DFT results

Task: estimate the PBEsol result for trigonal SrZnO2 (P3121).
Answer: K0 101 GPa

Task: estimate the r²SCAN+U result for CuTaF6 (R-3).
Answer: K0 14 GPa